Computed values

Task: estimate the GGA-PBEsol result for CdHgSSe [P3m1] (-1.6% biaxial strain in the (0001) plane) (remark: without LO-TO splitting).
Answer: highest-frequency Γ mode without LO–TO splitting 259 cm^-1

Task: estimate the GGA-PBEsol result for BeZn3O4 [I-42m, No. 121] (at 7.5 GPa) (remark: without LO-TO splitting).
Answer: highest-frequency Γ mode without LO–TO splitting 727 cm^-1

Task: estimate the r²SCAN+rVV10 result for Sr3BiP [Pnma] (remark: without LO-TO splitting).
Answer: highest-frequency Γ mode without LO–TO splitting 271 cm^-1

Task: estimate the MACE-MPA-0 (machine-learned potential) result for Ti4N2PSe [P-6m2, No. 187] (remark: without LO-TO splitting).
Answer: highest-frequency Γ mode without LO–TO splitting 454 cm^-1